First-principles data

TaVN2 in Pmn21 / PBEsol+DMFT / electronic specific heat coefficient: 5.888 mJ/(mol K²)
WMn2AlB4 in Pmmm, in the unit cell of CrMn2AlB4 / PBEsol+DMFT / electronic specific heat coefficient: 42.720 mJ/(mol K²)